Simulation summary

- NiCoAsP (space group P3m1, trigonal), 3 + 3 superlattice: PBE E_form -0.3 eV per atom
- Tl2KCs2F5 (space group P4_2/m, tetragonal): r2SCAN E_form -2.4 eV per atom